We ran r2SCAN and r2SCAN+rVV10 on BaSrZrS4 (I4mm) and found that its highest frozen-ion linear electro-optic coefficient is 0.64 pm/V.